Formula & Symmetry & Method & Result \\
\hline
Li3AlMo2O6 & C2/m & r2SCAN+U & volume of the conventional unit cell (24 atoms) 225.4 Å³ \\
AlMoSbO6 & P-31c & r2SCAN meta-GGA & volume of the conventional unit cell 189.4 Å³; number of formula units Z 2 \\
D03 Fe$_3$Co & - & MEAM (force field) & volume of the conventional unit cell 186.1 Å³; number of atoms in the cell 16 \\
tetragonal SrNiSnGe₂ & I4mm, tetragonal & BLYP & volume of the conventional unit cell (10 atoms) 231.6 Å³ \\
Cs2KRbAgAuP2 & P1 & AM05 & volume of the conventional unit cell (8 atoms) 256.5 Å³ \\
ZnZrO$_3$ & R3c, no. 161 & GGA-PBE & volume of the conventional unit cell (hexagonal axes, 30 atoms) 358.5 Å³ \\
Na$_2$PaTiS$_4$ & P2/m, no. 10 & r2SCAN meta-GGA & volume of the conventional unit cell (8 atoms) 167.7 Å³ \\
Ag3NbTeS3 & R3m & PET-OMAD-S (machine-learned potential) & volume of the conventional unit cell (hexagonal axes, Z = 3) 649.9 Å³ \\
Ba$_2$La$_4$SO$_7$ & R3m, no. 160 & r2SCAN meta-GGA & volume of the conventional unit cell (hexagonal axes, 42 atoms) 909.1 Å³ \\
Zr$_4$P & Pm$\bar{3}$m, no. 221 & GGA-PBEsol & volume of the conventional unit cell 114.9 Å³; number of formula units Z 1 \\
cotunnite-type SrH$_2$ & - & GGA-PBE & volume of the conventional unit cell (Z = 4) 179.0 Å³ \\
SrCa$_2$LaRh & P4/mmm, no. 123 & vdW-DF & volume of the conventional unit cell 187.6 Å³; number of atoms in the cell 5 \\
Sc$_3$VC$_2$P$_2$ & P$\bar{3}$m1, no. 164 & r2SCAN meta-GGA & volume of the conventional unit cell 228.6 Å³; number of formula units Z 2 \\
RaPtCl$_6$ & R$\bar{3}$m, no. 166 & HSE06 hybrid DFT & volume of the conventional unit cell (hexagonal axes) 665.2 Å³; number of atoms in the cell 24 \\
MgNi$_5$P$_3$ & Cmcm, no. 63 & r2SCAN meta-GGA & volume of the conventional unit cell (36 atoms) 456.5 Å³ \\
La$_6$Ir$_3$Ag & Cm, no. 8 & r2SCAN meta-GGA & volume of the conventional unit cell (20 atoms) 579.4 Å³ \\
TaW2Nb & Pmmm & GGA-PBEsol & volume of the conventional unit cell 65.88 Å³; number of formula units Z 1 \\
chalcopyrite ZnSnSb$_2$ & - & r2SCAN meta-GGA & volume of the conventional unit cell 504.5 Å³; number of formula units Z 4 \\
LuRhF6 & R-3 & B3LYP+SOC & volume of the conventional unit cell (hexagonal axes, Z = 3) 405.9 Å³ \\
Ba$_2$YBiO$_6$ & C2/m, no. 12 & HSE06 hybrid DFT & volume of the conventional unit cell (Z = 2) 314.0 Å³ \\
SrBi$_2$S$_4$ & R$\bar{3}$m, no. 166 & rVV10 & volume of the conventional unit cell (hexagonal axes) 570.1 Å³; number of formula units Z 3; volume per atom 27.15 Å³ \\
MgRh$_2$S$_4$ & Fd$\bar{3}$m, no. 227 & r2SCAN meta-GGA & volume of the conventional unit cell (Z = 8) 1034 Å³ \\
CaGd$_2$O$_4$ & Fd$\bar{3}$m, no. 227 & r2SCAN meta-GGA & volume of the conventional unit cell (Z = 8) 922.3 Å³ \\
Pb4SnS4Se & R3m & GGA-PBEsol & volume of the conventional unit cell (hexagonal axes) 774.2 Å³; number of atoms in the cell 30 \\